the thallium silver hafnium selenide Tl2Ag2HfSe4 (#12) was studied in r2SCAN+rVV10, where its electron mass parallel to the b-axis equals 0.18 m0, its electron effective mass along a direction 4° from [10−1] equals 0.46 m0 and its conduction-band effective mass at 25° from the normal to the (001) plane equals 1.4 m0.

Within r2SCAN with HSE06 band edges, a Ga(i) center in CaGa2S4 (calcium thiogallate) (#70) is found to have a ZPL position for hole capture by a center of charge -1 of 2.65 eV, a reorganization energy for hole capture by the q = -1 defect of 0.52 eV, a ⟨ħω⟩ (h⁺ capture, initial q = -1) of 32 meV, a S (Huang–Rhys, lower bound) for h⁺ capture at q = -1 of 16.4, a classical barrier ΔE_b for non-radiative hole capture in the -1 charge state of 2.19 eV and an E_em (radiative h⁺ capture, initial charge -1) of 2.14 eV.

Within r2SCAN, intermetallic Y2CuAgSn (#38) (at 2 GPa) (remark: without LO-TO splitting) is found to have a highest Γ-point phonon frequency of 195 cm^-1.

Within r2SCAN+D3(BJ), SnTlAlHgBr4 (#8) is found to have an average volume per atom of 31 Å³ per atom.

intermetallic MgLaScIn (#216) was studied in SG4, where its minimum optical phonon frequency ω_min at the Γ point (imaginary modes negative) equals 124.3 cm^-1.

Within r2SCAN, LaMgCoGa2 (P4/mmm) is found to have a mean atoms-in-molecules (AIM) charge on La of 1.17 e, a mean atoms-in-molecules (AIM) charge on Mg of 1.36 e, a mean atoms-in-molecules (AIM) charge on Co of -1.48 e and a mean atoms-in-molecules (AIM) charge on Ga of -0.53 e.

SrCu2Ga5 (Immm) was studied in r2SCAN, where its V_zz at the Sr nucleus equals 2.64 ×10²¹ V/m², its electric field gradient asymmetry η at the strontium nucleus equals 0.42, its abs(C_Q) for Sr equals 19.5 MHz, its maximum strontium nuclear quadrupole resonance (NQR) frequency equals 3.20 MHz, its V_zz at the Cu nucleus equals 1.03 ×10²¹ V/m² and its electric field gradient asymmetry η at the copper nucleus equals 0.32.

Within r2SCAN+U, MgRhPuO6 (P-31c) is found to have an electron occupation of the 4d subshell per rhodium atom of 7.1, a mean energy of the filled rhodium 4d states measured from the valence band edge of -2.88 eV, an electron occupation of the 6d subshell per plutonium atom of 1.6, a mean energy of the filled plutonium 6d states measured from the valence band edge of -4.72 eV, an electron occupation of the 5f subshell per plutonium atom of 4.7 and a mean energy of the filled plutonium 5f states measured from the valence band edge of -2.56 eV.